DFT results

Formula  Space group  Case  Functional  Sommerfeld constant [mJ/(mol K²)]  expt.
Pt3Rh(111) surface  Pm-3m  slab thickness = 4.5 Å  PBEsol+DMFT  22.920  -
Co2MgSi  Fm-3m  -  PBEsol+DMFT  4.592  -
MoV2CrN4  P-3m1  ε_biax = -1% in the (0001) plane  PBEsol+DMFT  8.904  -
TiMoReS6  Cm  at 3 GPa  PBEsol+DMFT  4.698  -
NiTe(11-20) surface  R3m  slab thickness = 5.2 Å  PBEsol+DMFT  5.046  -
B2 AlCo  Pm-3m  -  PBEsol+DMFT  2.090  -
NiRh5  P4/mmm  -  PBEsol+DMFT  26.772  -
CuIrRu(001) surface  P4/nmm  slab thickness = 10.8 Å  PBEsol+DMFT  8.397  -
Ru2RhAl3  P4/mmm  -  PBEsol+DMFT  9.864  -
CoCN2  P63/mmc  -1% biaxial strain in the (0001) plane  PBEsol+DMFT  5.152  -
V2ZrN  P4/nmm  with the lattice vectors of ZrTa2N  PBEsol+DMFT  17.956  -
Co2Cu5Al  R-3m  +1.5% uniaxial strain along [0001], other dimensions held  PBEsol+DMFT  73.752  -
Ti  R-3m  -  PBEsol+DMFT  3.365  Ti (P63/mmc): Sommerfeld coefficient = 3.47 mJ/(mol K²) (low-temperature calorimetry)
VTaN  P4/nmm  -  PBEsol+DMFT  3.747  -
VW3Si2C6  P3m1  at p = 10 GPa  PBEsol+DMFT  19.14  -
γ′-Co3Ti  -  +2.4% axial strain along [111] at fixed cross-section  PBEsol+DMFT  25.032  -